DFT results

NaRbGeF$_{6}$ (P312, no. 149) by r²SCAN => nearest-neighbour Ge–F distance 1.81 Å, nearest-neighbour Na–F distance 2.29 Å, nearest-neighbour Rb–F distance 2.81 Å
Bi$_{3}$TeSe$_{3}$ (P2$_{1}$/m, no. 11) by r2SCAN+rVV10 => nearest-neighbour Bi–Se distance 2.80 Å, nearest-neighbour Bi–Te distance 3.18 Å
C$_{20}$H$_{18}$N$_{4}$O$_{12}$S$_{2}$ (P-1, no. 2) by r2SCAN+rVV10 => nearest-neighbour O–S distance 1.45 Å
W$_{7}$V$_{2}$ (P-3m1, no. 164) by r²SCAN => nearest-neighbour V–W distance 2.70 Å, distance between nearest tungsten atoms 2.70 Å
AlGa$_{2}$Ti$_{5}$ (I4/mmm, no. 139) by r²SCAN => nearest-neighbour Ti–Ga distance 2.78 Å, nearest-neighbour Ti–Al distance 2.83 Å
Zn$_{4}$Mg$_{4}$La$_{3}$ (Immm, no. 71) by r²SCAN => nearest-neighbour Mg–Zn distance 2.78 Å, nearest-neighbour La–Zn distance 3.18 Å
Mg$_{5}$BaSb$_{4}$ (P-3m1, no. 164) by r2SCAN+rVV10 => nearest-neighbour Mg–Sb distance 2.84 Å, nearest-neighbour Ba–Sb distance 3.49 Å
PmSrKBr$_{6}$ (P-31c, no. 163) by r2SCAN+rVV10 => nearest-neighbour Pm–Br distance 2.87 Å, nearest-neighbour Sr–Br distance 3.03 Å, nearest-neighbour K–Br distance 3.25 Å
As$_{2}$SeS$_{2}$ (P2$_{1}$/c, no. 14) by r2SCAN+rVV10 => nearest-neighbour As–S distance 2.26 Å, nearest-neighbour As–Se distance 2.45 Å
Bi$_{4}$InSr$_{2}$ (I4/mmm, no. 139) by r2SCAN+rVV10 => distance between nearest bismuth atoms 3.40 Å, nearest-neighbour Sr–In distance 3.40 Å
Mg$_{6}$GeO$_{8}$ (Fm-3m, no. 225) by r²SCAN => nearest-neighbour Ge–O distance 1.91 Å, nearest-neighbour Mg–O distance 2.10 Å
UKO$_{2}$S (P4mm, no. 99) by r²SCAN => nearest-neighbour U–O distance 2.13 Å, nearest-neighbour U–S distance 2.67 Å, nearest-neighbour K–S distance 3.04 Å
ordered YSe$_{0.2}$S$_{0.8}$ (C2/m, no. 12) by r²SCAN => nearest-neighbour Y–S distance 2.73 Å, nearest-neighbour Y–Se distance 2.87 Å
In$_{2}$SrGe (P4/mmm, no. 123) by r²SCAN => distance between nearest indium atoms 3.22 Å, nearest-neighbour Sr–Ge distance 3.22 Å
PdCo$_{2}$La$_{4}$ (I-42d, no. 122) by r²SCAN => nearest-neighbour La–Co distance 2.57 Å, nearest-neighbour La–Pd distance 2.94 Å
ordered Rb$_{0.5}$Li$_{1.5}$Te (C2/m, no. 12) by r2SCAN+rVV10 => nearest-neighbour Li–Te distance 2.61 Å, distance between nearest lithium atoms 2.67 Å, nearest-neighbour Rb–Te distance 3.75 Å
NaYCo2F8 (Cmmm) by r2SCAN+U => nearest-neighbour Co–F distance 2.02 Å, nearest-neighbour Y–F distance 2.16 Å, nearest-neighbour Na–F distance 2.23 Å
Al$_{2}$Ba$_{5}$Se$_{8}$ (Cmce, no. 64) by r2SCAN+rVV10 => nearest-neighbour Al–Se distance 2.35 Å, nearest-neighbour Ba–Se distance 3.11 Å
WMg$_{2}$CuO$_{6}$ (P2$_{1}$/c, no. 14) by r2SCAN+U => nearest-neighbour Cu–O distance 1.85 Å, nearest-neighbour W–O distance 1.89 Å, nearest-neighbour Mg–O distance 2.03 Å
AuLaSrSi$_{3}$ (Fmmm, no. 69) by r²SCAN => distance between nearest silicon atoms 2.37 Å, nearest-neighbour Au–Si distance 2.44 Å, nearest-neighbour Sr–Si distance 3.29 Å, nearest-neighbour La–Si distance 3.32 Å
Al$_{3}$ZnV$_{12}$ (Pmmm, no. 47) by r²SCAN => distance between nearest vanadium atoms 2.36 Å, nearest-neighbour V–Al distance 2.65 Å, nearest-neighbour V–Zn distance 2.66 Å
BiScIn2S6 (P21/m) by r2SCAN+rVV10 => nearest-neighbour Sc–S distance 2.47 Å, nearest-neighbour In–S distance 2.56 Å, nearest-neighbour Bi–S distance 2.66 Å
Ca2Pd4GaSi3 (P-4m2) by r²SCAN => nearest-neighbour Pd–Si distance 2.40 Å, nearest-neighbour Pd–Ga distance 2.51 Å, nearest-neighbour Ca–Pd distance 3.18 Å
NbScSb (I4/mmm, no. 139) by r²SCAN => distance between nearest niobium atoms 2.89 Å, nearest-neighbour Sc–Sb distance 2.92 Å